First-principles data

## Mg5ZnTe2SSe3 (space group P1)
r2SCAN meta-GGA results
mean nearest-neighbour (NN) distance of tellurium for a coordination number of 4: 2.740 Å